HoICl2 (space group C2/m) by r²SCAN+rVV10 (remark: 4f levels left out) → energy above the convex hull 10 meV per atom, calculated density 4.47 g/cm3, formation energy with SOC -2.311 eV atom⁻¹
orthorhombic osmium oxide tetrafluoride (space group P212121) by r²SCAN+rVV10 → energy above the convex hull 60 meV per atom, cohesive energy E_c 4.22 eV atom⁻¹, calculated density 5.89 g/cm3, formation energy with SOC -1.735 eV atom⁻¹
triclinic Pb2AuI7 (space group P-1) by r²SCAN+rVV10 → energy above the convex hull 0.0 meV per atom, cohesive energy E_c 2.48 eV atom⁻¹, calculated density 6.48 g/cm3, formation energy with SOC -0.405 eV atom⁻¹
Li4CoCl6 (space group Cc) by r²SCAN+U → energy above the convex hull 56 meV per atom, calculated density 2.05 g/cm3
orthorhombic In5As3Se3 (space group Pmm2) by r²SCAN+rVV10 → energy above the convex hull 15 meV per atom, cohesive energy E_c 3.26 eV atom⁻¹, calculated density 5.39 g/cm3
orthorhombic C10H6Br2 (space group Pnma) by r²SCAN+rVV10 → energy above the convex hull 245 meV per atom, cohesive energy E_c 5.11 eV atom⁻¹, calculated density 2.15 g/cm3
monoclinic Ba2FeAs2O6 (space group C2/m) by r²SCAN+U → energy above the convex hull 111 meV per atom, calculated density 4.80 g/cm3
Cs4EuSn3Se9 (space group R3) by r²SCAN+rVV10 → energy above the convex hull 0.0 meV per atom, cohesive energy E_c 3.52 eV atom⁻¹, calculated density 4.96 g/cm3, formation energy with SOC -1.153 eV atom⁻¹
monoclinic Na3CeU2Se6 (space group C2/m) by r²SCAN+rVV10 → energy above the convex hull 0.0 meV per atom, cohesive energy E_c 4.69 eV atom⁻¹, calculated density 5.96 g/cm3, formation energy with SOC -1.673 eV atom⁻¹
Zn2FeRh3O8 (space group R-3m) by r²SCAN+U → energy above the convex hull 0.0 meV per atom, calculated density 6.77 g/cm3
triclinic C16H15NO8 (space group P-1) by r²SCAN+rVV10 → energy above the convex hull 192 meV per atom, cohesive energy E_c 5.10 eV atom⁻¹, calculated density 1.66 g/cm3
cubic K4Mn3SnCl12 (space group Im-3m) by r²SCAN+U+rVV10 → energy above the convex hull 63 meV per atom, calculated density 2.67 g/cm3, formation energy with SOC -1.776 eV atom⁻¹